Simulation summary

Within DFT (r2SCAN), HfTaGe (space group I4/mmm) is found to have a volume of the unit cell (Z = 4) of 218.7 Å³. Within DFT (r2SCAN), Sc₂HfNiCu₂Al₃ (space group Imm2) is found to have a volume of the unit cell (Z = 4) of 578.6 Å³ and a volume per atom of 16.07 Å³. Within DFT (r2SCAN), CuPt-ordered In₂PAs is found to have a volume of the unit cell (hexagonal axes) of 325.1 Å³ and a number of formula units Z of 3. Ag2CuAl (space group P4/mmm) was studied in DFT (PBEsol), where its volume of the unit cell equals 59.35 Å³ and its number of formula units Z equals 1. Fe₂AlO₄ (space group Imma) was studied in DFT (PBEsol) (remark: not the ground state; doubtful: the run may have ended in a false, metastable or unconverged electronic or spin state), where its volume of the unit cell equals 282.9 Å³, its number of formula units Z equals 4 and its volume per atom equals 10.10 Å³. YB₁₂ (space group Fm-3m) was studied in rSCAN, where its volume of the unit cell (Z = 4) equals 417.8 Å³. Within rev-vdW-DF2, BeBr2 (space group P3m1) is found to have a volume of the unit cell of 71.76 Å³, a number of formula units Z of 1 and a volume per atom of 23.92 Å³. Within SevenNet-0 (machine-learned potential), Y₂CN₂O₂ (space group P-3m1) is found to have a volume of the unit cell (Z = 1) of 99.92 Å³. Cu₂HgBeO₅ (space group C2/m) was studied in r2SCAN+rVV10, where its volume of the unit cell (Z = 4) equals 433.8 Å³. Within DFT (r2SCAN), Cu₂InBTe₂Se₂ (space group P1) is found to have a volume of the unit cell of 185.0 Å³ and a number of formula units Z of 1. Within DFT (r2SCAN), La₃Si₆N₁₁ (space group P4bm) is found to have a volume of the unit cell (40 atoms) of 504.4 Å³ and a volume per atom of 12.61 Å³. ScInAlN₃ (space group P3m1) was studied in DFT (PBEsol), where its volume of the unit cell (6 atoms) equals 64.04 Å³. Al₂TeO₆ (space group P321) was studied in hybrid DFT (HSE06), where its volume of the unit cell equals 258.1 Å³ and its number of formula units Z equals 3. Within r2SCAN+rVV10, Mg₂Sc₂Cu (space group I4/mmm) is found to have a volume of the unit cell of 205.0 Å³, a number of atoms in the cell of 10 and a volume per atom of 20.50 Å³. Within hybrid DFT (HSE06), SrPb₂N₂ (space group P-3m1) is found to have a volume of the unit cell (Z = 1) of 105.2 Å³. Within PET-MAD-S 1.6 (machine-learned potential), HfRh₄Zn₂Ga (space group P4/mmm) is found to have a volume of the unit cell of 114.5 Å³, a number of formula units Z of 1 and a volume per atom of 14.31 Å³. Within vdW-DF3-opt1, RhPt₂Cu₂Ni₃ (space group C2/m) is found to have a volume of the unit cell of 197.7 Å³, a number of atoms in the cell of 16 and a volume per atom of 12.36 Å³. Within DFT (r2SCAN), Ca3In2Te4 (space group P-3m1) is found to have a volume of the unit cell (Z = 1) of 293.2 Å³ and a volume per atom of 32.58 Å³. SnPbYI₇ (space group Cm) was studied in DFT (r2SCAN), where its volume of the unit cell equals 850.5 Å³ and its number of atoms in the cell equals 20. Within hybrid DFT (HSE06), Pb3ZnSe2Te2 (space group R3m) is found to have a volume of the unit cell (hexagonal axes) of 727.8 Å³ and a number of formula units Z of 3. Within DFT (r2SCAN), Zr8Cr (space group I4/mmm) is found to have a volume of the unit cell (18 atoms) of 392.1 Å³. Within DFT (PBEsol), MgY₃S (space group Pm-3m) is found to have a volume of the unit cell of 138.6 Å³ and a number of formula units Z of 1. BiAsS4 (space group I41/a) was studied in DFT (PBE), where its volume of the unit cell equals 580.6 Å³ and its number of atoms in the cell equals 24. Within r2SCAN+rVV10, La₃Ru₄I (space group P-6m2) is found to have a volume of the unit cell of 208.8 Å³, a number of formula units Z of 1 and a volume per atom of 26.10 Å³. Ba₃Mn₂O₇ (space group Imm2) was studied in DFT (r2SCAN), where its volume of the unit cell (Z = 2) equals 330.0 Å³ and its volume per atom equals 13.75 Å³. Am₂O(PO₄)₂ (space group Cmce) was studied in DFT (r2SCAN), where its volume of the unit cell (52 atoms) equals 787.3 Å³ and its volume per atom equals 15.14 Å³. Mn2AsTe (space group I4/mmm) was studied in r2SCAN+rVV10, where its volume of the unit cell equals 413.6 Å³ and its number of atoms in the cell equals 16. Within vdW-DF2, Ag₂Zn₂InGaS₆ (space group P1) is found to have a volume of the unit cell of 291.5 Å³ and a number of formula units Z of 1. Within hybrid DFT (HSE06), Nb6CuPb (space group Pm-3) is found to have a volume of the unit cell (Z = 1) of 141.6 Å³ and a volume per atom of 17.70 Å³. MgF₂ (space group Im-3m) was studied in DFT (PBE), where its volume of the unit cell equals 1170 Å³ and its number of formula units Z equals 12. Within DFT (r2SCAN), MnTe5 (space group Cmmm) (remark: not the ground state) is found to have a volume of the unit cell of 383.6 Å³ and a number of atoms in the cell of 12. Within DFT (PBE), HfSnSi₂O₈ (space group I-4m2) is found to have a volume of the unit cell of 265.4 Å³, a number of formula units Z of 2 and a volume per atom of 11.06 Å³.